r²SCAN+rVV10 shifted to the HSE06 gap run on LiTlPb2Br6 (R3) finished: refractive index perpendicular to the c axis at 589 nm = 2.26, refractive index at 589 nm for light polarized along c = 2.24
HSE06 run on F-43m GaAs(110) on I-42d CuInSe2(110) finished: valence band offset Ev(film) − Ev(substrate) = 0.17 eV
r²SCAN+rVV10 run on ordered Hf0.5Zr0.5O2 (P2_1/c, No. 14), (11-1) facet finished: surface ionisation energy = 7.19 eV
r²SCAN run on U2RuPt3Si4 (P-4m2, No. 115) finished: resistivity–mean free path product along the worst axis = 79.9 ×10⁻¹⁶ Ω m²
r²SCAN run on Ta4SiSb2 (I4/mcm, No. 140) finished: heat of formation = -0.35 eV atom⁻¹
r²SCAN with hybrid band edges run on SiGe/Zr0.9La0.1O1.95 interface (remark: a learned potential made the glass; this method failed its lab check) finished: ΔEc (insulator relative to the semiconductor) = 1.502 eV, ΔEv (hole barrier) = 3.181 eV
r²SCAN run on V6Rh12Zn (R-3, No. 148) finished: 3d-projected local density of states at the Fermi level per eV per vanadium atom = 1.24, 4d-projected local density of states at the Fermi level per eV per rhodium atom = 0.54, 3d-projected local density of states at the Fermi level per eV per zinc atom = 0.020
r²SCAN run on bixbyite In2O3, zirconium–hafnium defect pair (Zr_In–Hf_In) finished: complex binding energy for (Hf_In–Zr_In)²⁺ from Hf_In⁺ + Zr_In⁺ (positive if bound) = -0.28 eV
r²SCAN+SOC run on MgZn2As2 (P-3m1, No. 164), electron carriers (remark: The undoped crystal's own electrons and holes change the coefficient by 10 μV/K or more up to 10¹⁸ per cm³ at 600 K and up to 10¹⁹ at 900 K, and the second set's often at heavier doping and lower temperature too. Those values hang on the gap, and on giving electrons and holes the same relaxation time. r2SCAN usually makes a gap too narrow. HSE06 gives these bands a gap of 0.58 eV) finished: thermopower at 600 K for a doping level of 1e+18 cm⁻³ = -390 μV/K, thermopower at 600 K for a doping level of 1e+19 cm⁻³ = -338 μV/K, thermopower at 600 K for a doping level of 1e+20 cm⁻³ = -160 μV/K, thermopower at 600 K for a doping level of 1e+21 cm⁻³ = -58 μV/K
r²SCAN run on Hg2Tl4Cl3F (C222) finished: calculated energy gap = 2.42 eV
rSCAN run on LuMgNO (P4/mmm) finished: average volume per atom = 11.9 Å³ per atom
r²SCAN+rVV10 run on cubic CuCl(110) grown on tetragonal CuAlS2(110) finished: interface separation work (W_sep) = 0.91 J/m2, d_min across the interface = 2.16 Å, interface dipole potential step = -0.62 eV
r²SCAN run on ordered Sr3Si0.5Ge0.5O (Imm2, No. 44), at 1 gigapascals finished: wavenumber of the lowest-lying optical phonon at the Brillouin zone centre (negative if imaginary) = 10.62 cm⁻¹
r²SCAN+rVV10 shifted to the HSE06 gap run on LaCrTe3 (Pnma) finished: refractive index along the a axis at 589 nm = 3.76, nb(589 nm) = 3.53, refractive index at 589 nm for light polarized along c = 3.75
r²SCAN run on CaYAlO4 (I4mm) finished: bulk modulus = 180 GPa
r²SCAN+rVV10 shifted to the HSE06 gap run on Li6SnI8 (Fm-3m) finished: threshold energy for direct absorption of 10 per micrometer = 3.51 eV, direct absorption coefficient at 589 nm = 0.00 per μm, theoretical maximum power conversion efficiency of a 0.5 μm thick solar cell from direct absorption = 1.4 %
PBE0 run on o-HfO2 (Pca2_1, No. 29), titanium–silicon defect pair (Ti_Hf–Si_Hf) finished: complex binding energy for (Si_Hf–Ti_Hf)⁺ from Si_Hf⁺ + Ti_Hf⁰ (positive if bound) = 0.36 eV, complex binding energy for (Si_Hf–Ti_Hf)⁰ from Si_Hf⁰ + Ti_Hf⁰ (positive if bound) = 0.48 eV, complex binding energy for (Si_Hf–Ti_Hf)⁻ from Si_Hf⁰ + Ti_Hf⁻ (positive if bound) = 0.30 eV, complex binding energy for (Si_Hf–Ti_Hf)²⁻ from Si_Hf⁻ + Ti_Hf⁻ (positive if bound) = 0.12 eV, complex binding energy for (Si_Hf–Ti_Hf)³⁻ from Si_Hf²⁻ + Ti_Hf⁻ (positive if bound) = -0.03 eV
HSE06 run on melt-quenched amorphous LaO (atomic ratio La:O = 40:60), interstitial platinum atom (Pt_i) (remark: this method failed its lab check; a learned potential made the glass) finished: SD of the (+4/+3) level above EV over sites = 0.60 eV, SD of the (+3/+2) level above EV over sites = 0.24 eV, SD of the (+2/+1) level above EV over sites = 0.39 eV, SD of the (+1/0) level above EV over sites = 0.21 eV, SD of the (0/-1) level above EV over sites = 0.28 eV, SD of the (+4/+2) level above EV over sites = 0.34 eV
r²SCAN run on HfAl4C4 (P-3m1, No. 164), 600 K finished: median vg of heat-carrying phonons along the direction of lowest κ = 3.8 km s⁻¹, median relaxation time of heat-carrying phonons along the lowest-κ direction = 17 ps
r²SCAN+rVV10 run on Ba3Hf2Se7 (I4/mmm) finished: calculated min. direct gap (incl. SOC) = 0.79 eV
r²SCAN+U run on NiV2O6 (C2/m, No. 12) finished: net magnetic moment μ = 0.00 μ_B/atom
r²SCAN+U run on MnIn2GaO6 (P1, No. 1) finished: Mn 3d electron count per atom (filled states) = 4.9, mean energy of the filled manganese 3d states measured from the valence band edge = -3.66 eV, In 5s electron count per atom (filled states) = 0.5, mean energy of the filled indium 5s states measured from the valence band edge = -5.66 eV, In 5p electron count per atom (filled states) = 0.7, mean energy of the filled indium 5p states measured from the valence band edge = -4.01 eV
HSE06 run on CuPdF5 (Immm, No. 71) finished: magnitude of the largest Cu magnetic moment within atomic spheres = 0.84 Bohr magnetons, magnitude of the largest Pd magnetic moment within atomic spheres = 0.69 Bohr magnetons
HSE06 run on BaIn (P-1, No. 2) finished: heat of formation = -0.50 eV atom⁻¹
r²SCAN+rVV10 with HSE06 band edges run on Ag3SbSe2S2 (C2, No. 5), strontium substituting for silver (Sr_Ag), 2a site (0, 0, 0), most favorable growth conditions for the defect (remark: further charges may be stable) finished: ΔHf (EF = E_VBM + Eg/2) = 1.13 eV
r²SCAN shifted to the HSE06 gap+SOC run on Li2HfI6 (R-3) finished: calculated offset of the absorption onset above the band gap = 0.13 eV, threshold energy for direct absorption of 10 per micrometer = 3.04 eV, direct absorption coefficient at 589 nm = 0.00 per μm, theoretical maximum power conversion efficiency of a 0.5 μm thick solar cell from direct absorption = 7.5 %
r²SCAN run on glaserite-type Tl2MoO4 finished: EFG tensor eigenvalue Vzz for Mo = -1.76 ×10²¹ V/m², EFG asymmetry parameter η at the Mo site = 0.00, abs(CQ) for Mo = 0.939 MHz, highest zero-field quadrupole resonance frequency of the Mo nuclei = 0.282 MHz
PBEsol run on MgSnO3 (P2_1/m, No. 11), -2.4% [010] uniaxial strain, lateral dimensions fixed finished: wavenumber of the lowest-lying optical phonon at the Brillouin zone centre (negative if imaginary) = 90.98 cm⁻¹
r²SCAN run on FrK4Br5 (Immm), +3.6% uniaxial strain along [010] finished: calculated energy gap = 4.70 eV
r²SCAN run on ilmenite-type ZnGeO3 (R-3, No. 148), 300 K finished: median heat-carrier MFP = 44 nm, median speed of heat-carrying phonons = 3.7 km s⁻¹, median phonon lifetime (heat-carrying modes) = 10 ps
r²SCAN run on Sc4RhPd2Ag (R-3m, No. 166) finished: spectral width of the indefinite-permittivity range = 0.00 eV, average imaginary part of the interband relative permittivity (800–2500 nm) = 27
rVV10 run on ordered Zr1.5Ti0.5PS2 (Pm, No. 6) finished: bulk modulus = 53 GPa